DFT results

| Crystal | Symmetry | Case | Method | Result |
|---|---|---|---|---|
| BaAg2SiSe2S2 | C2 | - | r2SCAN+rVV10 | effective mass of electrons at an angle of 7° to the crystallographic c axis 0.19 mₑ; electron effective mass along the b axis 0.20 mₑ; me* (7° from a*) 0.32 mₑ |
| Gd4Al4O11 | Pm | (001) surface, ending in 2 O over Gd, Al2O and O, from the bulk band edges | HSE06 | surface ionization energy 3.79 eV |